Calculated properties

At the DFT-PBEsol level, Ca₄Au₂AsP in P2/m, #10 shows a lowest optical phonon at the zone centre (negative if imaginary) of -50.45 cm⁻¹. According to hybrid DFT (HSE06), Nb2WAl3 in R-3m has a lowest optical phonon at the zone centre (negative if imaginary) of 81.89 cm⁻¹. According to DFT-PBEsol, C15 Laves phase TaV₂ (uniaxial [110] strain of -3%, laterally clamped) has a lowest optical phonon at the zone centre (negative if imaginary) of 162.8 cm⁻¹. According to DFT (r2SCAN), Ge2Sn4Se5Te in P3m1 (-1.5% biaxial strain in the (11-20) plane, other dimensions held) has a lowest optical phonon at the zone centre (negative if imaginary) of 26.34 cm⁻¹. According to DFT-PBEsol, ordered Zr₂Al₀.₅Ga₀.₅ in I422, #97 has a lowest optical phonon at the zone centre (negative if imaginary) of 91.38 cm⁻¹, a resistivity from phonons at 300 K (in the basal plane) of 58.58 μΩ cm, a resistivity from phonons at 300 K (along c) of 34.20 μΩ cm, an electron-phonon coupling constant λ of 0.515 and an electrons' mean free path at 300 K of 3.169 nm. According to hybrid DFT (HSE06), MgHg3S4 in P3m1 has a lowest optical phonon at the zone centre (negative if imaginary) of 24.47 cm⁻¹. According to DFT (r2SCAN), SrCaGa in P4/nmm, #129 has a lowest optical phonon at the zone centre (negative if imaginary) of 64.26 cm⁻¹. According to DFT-PBEsol, ordered WSi₀.₅Ge₀.₅ in Cmmm, #65 has a lowest optical phonon at the zone centre (negative if imaginary) of -145.0 cm⁻¹. According to PET-OMat-S (machine-learned potential), Ba2NiAgAs2 in P-6m2 has a lowest optical phonon at the zone centre (negative if imaginary) of 60.57 cm⁻¹. According to PET-MAD-S 1.6 (machine-learned potential), Sc₃Ga₄Si₂ in P6̄2m, #189 has a lowest optical phonon at the zone centre (negative if imaginary) of 84.26 cm⁻¹. At the DFT (LDA) level, CFC-12 in Fdd2, #43 (remark: doubtful: it relaxed to a cell whose proportions differ from the given one's by over 8%) shows a lowest optical phonon at the zone centre (negative if imaginary) of 18.98 cm⁻¹. According to DFT-PBEsol, HgCu₃O₂ in P2, #3 has a lowest optical phonon at the zone centre (negative if imaginary) of 32.15 cm⁻¹.